DFT results

TiPdPtTe$_3$Se$_3$ [R3, rhombohedral] | DFT (r2SCAN) (remark: doubtful: the gap is so narrow that the bands may be inverted) | CBM effective mass 0.88 m_e